Within r2SCAN+U, Ni9ZnO10 (P-1, #2) (at a temperature of 600 K) is found to have an ω at 50% κ_ph accumulation of 84 cm⁻¹ and an ω at 90% κ_ph accumulation of 254 cm⁻¹.
Within r2SCAN meta-GGA, Ta3Pr2O8Se2 (Pnnm, #58) (remark: 4f levels left out) is found to have an energy above the ground-state hull of 0.0 meV/atom, a mass density of 8.15 g/cm3 and an energy of formation including the spin-orbit interaction of -2.987 eV/atom.
Within r2SCAN meta-GGA, Mn2LaSbAs (Cmcm, #63) (remark: doubtful; without LO-TO splitting) is found to have a maximum zone-center phonon frequency (no LO-TO splitting) of 223 cm⁻¹.
Se vacancy in GeSb2Se4 (R-3m) (site 6c at 0 0 0.13, in the growth that favours it most) was studied in r2SCAN+rVV10 with HSE06 band edges (remark: further charges may be stable), where its formation energy with the Fermi level at midgap equals 0.64 eV.
Within r2SCAN + SOC, RbMgP (P4/nmm) is found to have a magnitude of the valence-band spin splitting of 0.00 meV, a valence-band spin-splitting coefficient α of 0.00 eV Å, a conduction band spin-splitting energy of 0.00 meV and a spin-splitting coefficient α for conduction electrons of 0.00 eV Å.
The (10-11) surface of Pt7Ag6 (R-3m) (9.0 Å film) was studied in HISS, where its density of states N(E) averaged over approximately E_F ± 0.2 eV equals 0.293 states/eV per atom.
W2V3Si3 (Ibam, #72) was studied in r2SCAN meta-GGA, where its real part of the dielectric function at 633 nm equals 1.7 and its imaginary part of the dielectric function at 633 nm equals 26.
Holes in YTa3N6 (P21/m) was studied in r2SCAN + SOC (remark: The undoped crystal's own electrons and holes change the coefficient by 10 μV/K or more up to 10¹⁹ per cm³ at 900 K, and the second set's often at heavier doping and lower temperature too. Those values hang on the gap, and on giving electrons and holes the same relaxation time. r2SCAN usually makes a gap too narrow. HSE06 gives these bands a gap of 1.29 eV), where its max. power factor/τ (T = 300 K) equals 8.5 ×10¹⁰ W/(m K² s), its max. power factor/τ (T = 600 K) equals 21 ×10¹⁰ W/(m K² s) and its max. power factor/τ (T = 900 K) equals 30 ×10¹⁰ W/(m K² s).
Within r2SCAN+U, FeMn2O4 (C2/m, #12) is found to have a volume of 11.0 Å^3/atom.
In8Ni4Mg (I4/mmm, #139) was studied in r2SCAN meta-GGA, where its enthalpy of formation equals -0.06 eV/atom.
Within r2SCAN+U, cobalt pyroarsenate (P-1, #2) is found to have a 3d orbital population per Co atom (occupied states) of 7.2, a centroid of the occupied Co 3d PDOS (E_VBM = 0) of -2.59 eV, a 4s orbital population per As atom (occupied states) of 0.5, a centroid of the occupied As 4s PDOS (E_VBM = 0) of -9.79 eV, a 4p orbital population per As atom (occupied states) of 1.2 and a centroid of the occupied As 4p PDOS (E_VBM = 0) of -5.99 eV.
NpCo2 (Fd-3m) was studied in r2SCAN meta-GGA (remark: doubtful), where its density of states N(E) averaged over approximately E_F ± 0.2 eV equals 1.677 states/eV per atom, its electron spin polarization in an energy window around E_F equals 59.39 % and its maximum local spin moment equals 3.348 μ_B. Measurements on it find an ordered moment of 0.5 μB (Laves phase, polycrystal, for Np, 5 K, field-induced ferromagnetic state above 25 kOe, neutron diffraction).
BiAgK2 (Cmcm, #63) was studied in r2SCAN+rVV10 shifted to the HSE06 gap, where its index of refraction for a-polarized light (589 nm) equals 3.41, its refractive index along the b axis at 589 nm equals 5.28 and its RI at 589 nm (along c) equals 4.62.
Ir2NiF9 (P321, #150) was studied in r2SCAN+U, where its average on-site force constant of Ni equals 137 N/m, its average on-site force constant of Ir equals 696 N/m and its average on-site force constant of F equals 154 N/m.
GaIn5As6 (P-4m2, #115) was studied in DFT (PBEsol), where its calculated electronic band gap equals 0.00 eV.
PdRhZr4 (Cmmm, #65) was studied in r2SCAN meta-GGA, where its ρ × λ (worst axis) equals 14.9 ×10⁻¹⁶ Ω m².